{"compound": "A15 trivanadium silicide", "method": "r²SCAN", "shear modulus [GPa]": 86}
{"compound": "beta-silicon nitride", "system": "V_Si–Hf_Si complex", "method": "r²SCAN", "remark": "the host may rearrange around Hf_Si–v_Si(-2); Hf_Si–v_Si can rearrange into a lower defect", "metastable transition level above valence band (-2/-3) [eV]": 2.18}
{"compound": "tetragonal AlAg2BO4", "space_group": "I-4", "system": "negative charge carriers (e⁻)", "method": "r2SCAN+SOC", "Seebeck coefficient at 300 K (doping 1e+18 per cm³) [μV/K]": -376, "Seebeck coefficient at 300 K (doping 1e+19 per cm³) [μV/K]": -188, "Seebeck coefficient at 300 K (doping 1e+20 per cm³) [μV/K]": -57}
{"compound": "triclinic Nb12Li11O36", "space_group": "P1", "method": "r²SCAN", "formation energy [eV/atom]": -2.75}